DFT results

| Compound | Symmetry | Functional | Result |
|---|---|---|---|
| Ag3Sc7O12 | P-31m | HSE06 | calculated band-gap energy 3.9 eV |
| PbY6O12 | P-1 | r2SCAN | total spin moment (SOC included) 1.00 μB per formula unit |